First-principles data

BiBS3O12 (space group C2/c); r²SCAN; unit-cell volume (Z = 8): 1756 Å³
BaSrCuGe2Si (space group Fmmm); r²SCAN; unit-cell volume (48 atoms): 1195 Å³
Ti6IrCu (space group Pm-3); MACE-MPA-0 (machine-learned potential); unit-cell volume (8 atoms): 123.5 Å³
Zn2MoO4(SeO3) (space group P21); revPBE+D3 (remark: D3 may have made this false); unit-cell volume (Z = 2): 308.9 Å³
CrRu5Si4 (space group P4/mmm); r²SCAN+rVV10 (remark: not the ground state); unit-cell volume: 124.9 Å³; number of atoms in the cell: 10
MgZn2STe2 (space group Imm2); PBEsol; unit-cell volume (12 atoms): 314.3 Å³
La2AuSi3 (space group P-6m2); optB88-vdW; unit-cell volume: 138.6 Å³; number of formula units Z: 1
K2BaTe2 (space group C2/m); r²SCAN+rVV10; unit-cell volume (30 atoms): 1359 Å³
Ba2CaWN4 (space group Pbca); r²SCAN; unit-cell volume: 1242 Å³; number of formula units Z: 8
FeNi5Al2 (space group I4/mmm); r²SCAN; unit-cell volume (16 atoms): 179.6 Å³
Ti5CrRu6 (space group Immm); r²SCAN; unit-cell volume: 342.0 Å³; number of atoms in the cell: 24
SrMnNiF7 (space group C2); PBE+U; unit-cell volume (Z = 4): 518.0 Å³; volume per atom: 12.95 Å³
PtTeICl (space group P21/m); optB86b-vdW; unit-cell volume (8 atoms): 205.3 Å³; volume per atom: 25.66 Å³
ScZr3Sb2 (space group P4mm); r²SCAN; unit-cell volume: 137.4 Å³; number of atoms in the cell: 6
Cs3RbMg2Br8 (space group P-3m1); r²SCAN+rVV10; unit-cell volume: 563.1 Å³; number of formula units Z: 1
SrTl2MoWO8 (space group R3m); PBEsol; unit-cell volume (hexagonal axes, Z = 3): 671.4 Å³